DFT results

Crystal  Symmetry  Theory  Result
CaAl$_{2}$SiN$_{4}$  I-42m  DD-r2SCANH  theoretical bandgap 5.39 eV
Mn$_{2}$PtTe$_{6}$  P-31m  r2SCAN+rVV10  maximum ρλ over the transport axes 30.6 ×10⁻¹⁶ Ω m²; spin polarisation of the current 43 %
P42/nmc ZrO2(101) on I41/amd NbBO4(100)  -  r2SCAN+rVV10  work of separation per unit area 1.59 J/m^2; shortest interatomic distance across the interface 1.87 angstrom; interface dipole -1.02 eV
Pd$_{7}$Ge  Fm-3m  r²SCAN  ΔE$_{f}$ -0.19 eV/atom
Zn2FeIrO6  P21/c  r2SCAN+U  theoretical bandgap 0.00 eV
YWN3  C2/c  r²SCAN  vibrational frequency with the highest IR intensity 782 cm^-1; integrated IR intensity (strongest peak) 2548 km/mol; summed IR intensity ΣI_IR 8463 km/mol; highest polar longitudinal optical phonon frequency 1048 cm^-1
K$_{3}$MnCrO$_{8}$  R3m  r²SCAN  static ε$_{r}$ 7.5
Li$_{2}$BaCd$_{2}$SiGe  C2/m  r²SCAN  mean density of states in a window of roughly ±0.4 eV centred on E$_{F}$ 0.224 states/eV per atom